GaPSe2S2 [P222]
functional: r2SCAN+rVV10
mass per unit volume: 3.34 g/cm³

trigonal In5AlN4Sb2 [P3m1]
functional: r²SCAN
mass per unit volume: 6.247 g/cm³
mean nearest-neighbour (NN) spacing: 2.204 Å
lattice parameter along the a axis: 3.353 Å
c-axis length: 24.60 Å
average distance from the Sb site to its 4 nearest neighbors: 3.232 Å

orthorhombic Ni3Ga2Ge [P212121]
functional: r²SCAN
mass per unit volume: 8.73 g/cm³
energy above the convex hull of competing phases: 40 meV per atom
cohesive energy (E_coh): 4.25 eV per atom
DOS at the Fermi level: 0.31 per eV per atom

melt-quenched amorphous Hf0.58La0.3Si0.12O0.887N0.642
functional: r2SCAN+rVV10
remark: a learned potential made the glass
mass density ρm: 7.901 g/cm³
E-modulus: 115.243 GPa
average coordination number of the cations: 5.790
avg. bond length: 2.224 Å
energy of formation: -2.774 eV per atom